{"formula": "In3GaPSb3", "sg": "Pm", "xc": "r²SCAN", "cell volume V (8 atoms) [Å³]": 249.1}
{"formula": "B4 ZnO", "xc": "RPBE", "unit cell volume (Z = 2) [Å³]": 50.70, "volume per atom [Å³]": 12.68}
{"formula": "anatase HfO2", "sg": "I41/amd", "xc": "PBEsol", "unit cell volume (Z = 4) [Å³]": 165.1}
{"formula": "Rb2Al2Se3S", "sg": "P1", "xc": "HSE06", "volume of the unit cell (8 atoms) [Å³]": 256.3}
{"formula": "ZnAs2", "sg": "I4122", "xc": "r²SCAN+rVV10", "cell volume V (Z = 4) [Å³]": 253.1}
{"formula": "ordered MgSe0.8S0.2", "sg": "R-3m", "xc": "r²SCAN+rVV10", "unit cell volume (hexagonal axes, 30 atoms) [Å³]": 591.3}
{"formula": "Bi2VO5", "sg": "Pbcn", "xc": "HSE06", "conventional cell volume [Å³]": 441.6, "number of atoms in the cell": 32, "volume per atom [Å³]": 13.80}
{"formula": "Ca3MgMo4O16", "sg": "C2", "xc": "PBEsol", "cell volume V [Å³]": 586.0, "number of atoms in the cell": 48}
{"formula": "Ag2HgSiSe3Te", "sg": "Cm", "xc": "PBEsol", "unit cell volume [Å³]": 421.0, "number of atoms in the cell": 16}
{"formula": "KSrUTe3", "sg": "C2/m", "xc": "PBE", "unit cell volume (24 atoms) [Å³]": 889.7}
{"formula": "Ti4AlSb", "sg": "C2/m", "xc": "r²SCAN", "volume of the unit cell (12 atoms) [Å³]": 207.8}
{"formula": "Ba3PdAs4", "sg": "Immm", "xc": "PET-OMAD-S (machine-learned potential)", "volume of the unit cell (Z = 2) [Å³]": 470.6}
{"formula": "Zr2GeSiO8", "sg": "P3m1", "xc": "PBEsol", "conventional cell volume (12 atoms) [Å³]": 286.1, "volume per atom [Å³]": 23.84}
{"formula": "SnO2", "sg": "P3121", "xc": "r²SCAN+D3(BJ)", "unit cell volume [Å³]": 143.0, "number of formula units Z": 3}
{"formula": "MnCuPt6", "sg": "I4/mmm", "xc": "PBEsol", "volume of the unit cell [Å³]": 229.6, "number of formula units Z": 2}
{"formula": "WC-type TaC", "xc": "r²SCAN", "unit cell volume (2 atoms) [Å³]": 23.00}
{"formula": "Ca2MnPtO6", "sg": "C2/m", "xc": "r²SCAN+U", "volume of the unit cell [Å³]": 221.0, "number of atoms in the cell": 20}
{"formula": "Tl2S", "sg": "P-3m1", "xc": "r²SCAN-L", "cell volume [Å³]": 98.77, "number of formula units Z": 1}
{"formula": "TiMo2", "sg": "Fmmm", "xc": "PBE", "volume of the conventional unit cell [Å³]": 190.8, "number of atoms in the cell": 12}
{"formula": "Ba2MgCdGa6", "sg": "C222", "xc": "LDA", "unit cell volume [Å³]": 444.9, "number of formula units Z": 2, "volume per atom [Å³]": 22.25}
{"formula": "Ti9In4C6", "sg": "P63/mmc", "xc": "r²SCAN", "cell volume V (Z = 2) [Å³]": 531.2, "volume per atom [Å³]": 13.98}
{"formula": "BSb", "sg": "P42/mnm", "xc": "HSE06", "conventional cell volume [Å³]": 150.8, "number of formula units Z": 4, "volume per atom [Å³]": 18.85}
{"formula": "YIn3N4", "sg": "R-3m", "xc": "PBE", "cell volume (hexagonal axes, Z = 6) [Å³]": 646.5}
{"formula": "Al8CoPtNi2", "sg": "C2/m", "xc": "r²SCAN-L", "unit cell volume (Z = 2) [Å³]": 324.2}